## ordered MgS0.2Se0.8 (space group I4/mmm), (001)-plane biaxial strain: -1.5%
DFT-r2SCAN results
lattice constant a: 3.779 Å
lattice constant c: 27.33 Å
density: 3.995 g/cm³
mean distance to the nearest neighbour: 2.656 Å
shortest distance from Se to its first shell of neighbours: 2.672 Å
longest distance from Se to its first shell of neighbours: 2.816 Å

## ordered Bi2Te0.5S2.5 (space group Pmn21)
r2SCAN+rVV10 results
theoretical least direct gap: 1.15 eV

## Mn3Pt2 (space group P4/mmm), -2% uniaxial strain parallel to [100]
DFT-PBEsol results
remark: not the ground state; doubtful
lattice constant c: 17.55 Å
density: 13.65 g/cm³
mean distance to the nearest neighbour: 2.608 Å
shortest distance from Pt to its first shell of neighbours: 2.659 Å
longest distance from Pt to its first shell of neighbours: 2.791 Å
mean transverse strain: 0.622 %

## Ba2LaO6Ta (space group P21/c)
DFT-r2SCAN results
electron mass (along b): 0.53 m_e
electron mass (at 3° from a): 0.61 m_e
electron mass (at 3° from the normal to the ab plane): 10 m_e

## Ag2Br4LiRb (space group I222)
r2SCAN+rVV10 results
electron effective mass: 0.43 electron masses

## Sb2Sn2Y5 (space group Cmce)
r2SCAN+rVV10 results
log moment slope with log volume: 0.50
hydrostatic bulk modulus: 65.7 GPa

## BaPd4Sn2 (space group I4/mcm)
DFT-r2SCAN results
field gradient Vzz (Ba): 18.8 ×10²¹ V/m²
field gradient's asymmetry (Ba): 0.00
quadrupole coupling size (Ba): 107 MHz
highest NQR line (Ba): 53.6 MHz
field gradient Vzz (Pd): 5.58 ×10²¹ V/m²
field gradient's asymmetry (Pd): 1

## Ba2O6SnTi (space group P4/mmm), P4/mmm site ordering, fraction of unlike pairs = 67%
DFT-PBEsol results
theoretical band gap: 2.5 eV

## chalcopyrite CuGaTe2 (space group I-42d), +1.5% uniaxial strain along [110]
DFT-r2SCAN results
energy relative to the unstrained cell: 1.407 meV/atom
uniaxial stress, positive in tension: 1.095 GPa

## Na2S2Zn (space group Ibam)
DFT-r2SCAN results
rms displacement along one axis at 298 K (Na): 0.162 Å
rms displacement along one axis at 298 K (Zn): 0.120 Å
rms displacement along one axis at 298 K (S): 0.122 Å

## GeLaSi (space group Imma)
DFT-r2SCAN results
width of the hyperbolic range of photon energy: 0.00 eV
chroma C*: 7
lightness L*: 78
redness a*: 2
yellowness b*: 7
least plasma energy over polarisations: 4.64 eV

## La12Ni6Si (space group Im-3)
DFT-r2SCAN results
colour CIELAB (L*): 79
colour CIELAB (a*): 0.00
colour CIELAB (b*): 2
colour CIELAB (C*): 3